{"formula": "PbV2O6", "sg": "C2/m", "xc": "r2SCAN+rVV10", "unit cell volume (Z = 2) [Å³]": 261.0, "volume per atom [Å³]": 14.50}
{"formula": "TaNb₆WC₄", "sg": "P3m1", "xc": "GGA-PBEsol", "unit cell volume [Å³]": 163.1, "number of formula units Z": 1, "volume per atom [Å³]": 13.59}
{"formula": "W₃S₁₆", "sg": "P1", "xc": "r2SCAN+rVV10", "volume of the unit cell [Å³]": 430.2, "number of formula units Z": 1, "volume per atom [Å³]": 22.64}
{"formula": "Mg₃NiO₄", "sg": "Pm-3m", "xc": "GGA-PBEsol", "remark": "not the ground state", "volume of the conventional unit cell [Å³]": 72.60, "number of formula units Z": 1}
{"formula": "N₂O", "sg": "Pnma", "xc": "HSE06+D3", "cell volume V [Å³]": 192.7, "number of formula units Z": 4, "volume per atom [Å³]": 16.06}
{"formula": "TlFeO₂", "sg": "I-42d", "xc": "r2SCAN+U", "unit-cell volume [Å³]": 265.1, "number of atoms in the cell": 16}
{"formula": "AgSeH", "sg": "Ama2", "xc": "r²SCAN", "volume of the unit cell (12 atoms) [Å³]": 241.4}
{"formula": "Cu₈Ru", "sg": "I4/mmm", "xc": "rMS-RPBEl", "conventional cell volume [Å³]": 212.4, "number of formula units Z": 2}
{"formula": "Ag₃Sb₄O₁₃", "sg": "R3m", "xc": "r²SCAN", "unit-cell volume (hexagonal axes) [Å³]": 819.0, "number of atoms in the cell": 60}
{"formula": "In₃Al₃Sb₂PAs₃", "sg": "P31m", "xc": "PET-OMat-S+D3(BJ) (machine-learned potential)", "cell volume [Å³]": 324.4, "number of atoms in the cell": 12}
{"formula": "Ba3Al2", "sg": "P-3m1", "xc": "TM", "unit cell volume (Z = 1) [Å³]": 199.0}
{"formula": "ordered Hg₀.₅Zn₀.₅Se", "sg": "R3m", "xc": "PET-OMAD-S (machine-learned potential)", "unit cell volume (hexagonal axes, 12 atoms) [Å³]": 305.3}
{"formula": "TiZr₂O₆", "sg": "C222", "xc": "SevenNet-l3i5 (machine-learned potential)", "unit cell volume [Å³]": 434.7, "number of atoms in the cell": 18}
{"formula": "MoRuN₂", "sg": "P6₃/mmc", "xc": "PET-OMat-S (machine-learned potential)", "conventional cell volume [Å³]": 80.37, "number of formula units Z": 2}
{"formula": "InAlAsSb", "sg": "P3m1", "xc": "GGA-PBE", "cell volume V [Å³]": 118.7, "number of atoms in the cell": 4, "volume per atom [Å³]": 29.68}
{"formula": "Ta₃NbAsSb₃", "sg": "Cm", "xc": "r²SCAN", "unit cell volume [Å³]": 323.0, "number of formula units Z": 2, "volume per atom [Å³]": 20.19}